Pd6AgAu3Sb2 in Cm | PET-MAD-S 1.6 (machine-learned potential) | cell volume V (24 atoms): 407.1 Å³
α-MoNiO4 | r²SCAN+U | cell volume: 590.4 Å³ | number of atoms in the cell: 48 | volume per atom: 12.30 Å³
MoV in Pm-3m | HSEsol | unit cell volume (Z = 1): 27.55 Å³ | volume per atom: 13.77 Å³
As2Li3Y in C2/m | N12 | cell volume V (Z = 2): 200.2 Å³ | volume per atom: 16.68 Å³
double perovskite La2MgO6Sn | PBE | cell volume: 267.2 Å³ | number of atoms in the cell: 20
Au10Ga16Na5 in P63/m | r2SCAN | unit cell volume: 1145 Å³ | number of atoms in the cell: 62
Sn2TaZr3 in P-3m1 | SG4 | volume of the unit cell: 124.2 Å³ | number of formula units Z: 1
CuLiNd3O28S4TaTe4 in P1 | r²SCAN+U | unit cell volume (Z = 1): 575.0 Å³
BaCuLaO4 in I4mm | HSE06 (remark: doubtful: it relaxed to a cell whose proportions differ from the given one's by over 8%) | unit cell volume: 197.2 Å³ | number of formula units Z: 2
Co7IrMg4Y4 in Cmm2 | PBEsol | unit cell volume: 573.1 Å³ | number of atoms in the cell: 32
C6Cl4F8N2O6 in P-1 | rVV10 | cell volume: 371.6 Å³ | number of atoms in the cell: 26
willemite-II N4Si3 | PBE | volume of the conventional unit cell (28 atoms): 273.4 Å³